EuNi5 in P6/mmm was studied in r2SCAN meta-GGA, where its energy above hull equals 0.0 meV/atom, its cohesive energy equals 4.37 eV/atom, its states at Fermi level equals 1.47 per eV per atom, its unenhanced Sommerfeld coefficient equals 20.88 mJ/(mol K²) and its density equals 9.02 g/cm³. In the lab, EuNi5 (P6/mmm) shows a density of 8.96 g/cm³ (CaCu5 type, X-ray density from lattice constants).
Within PBEsol+DMFT, ordered Hf0.5Ti0.5Ga2Al3 in I-42m is found to have an electronic heat capacity coefficient γ of 5.520 mJ/(mol K²).
Within r2SCAN meta-GGA, Cu2Pd3Sc in Cmmm is found to have an energy above hull of 101 meV/atom, a cohesive energy of 4.51 eV/atom, a states at Fermi level of 0.38 per eV per atom, an unenhanced Sommerfeld coefficient of 5.34 mJ/(mol K²) and a density of 9.37 g/cm³.
AlCoW2Nb4 in R-3m was studied in PBEsol+DMFT, where its electronic heat capacity coefficient γ equals 38.984 mJ/(mol K²).